Simulation summary

r²SCAN+U+rVV10 gives Br<sub>6</sub>In<sub>2</sub>TiTl (P-1) a calculated E<sub>g</sub> (direct) of 1.47 eV and a bandgap calculated with spin–orbit coupling (SOC) of 1.30 eV.
r2SCAN meta-GGA predicts that HgS<sub>5</sub>Sn<sub>4</sub> (R-3m) has a calculated electronic band gap of 0.00 eV.